Computed values

At the r²SCAN level, 24R-SiC shows a crystal density of 3.22 g/cm³, an energy relative to the most stable decomposition products of -300 meV atom⁻¹ and an atomization energy per atom of 6.44 eV atom⁻¹. Experiment gives SiC (6H, P63mc) a density of 3.22 g/cm³ (ceramic, commercial pressure-densified, proprietary additives). Experiment gives SiC (phase not stated) a cohesive energy of 1180 kJ/mol.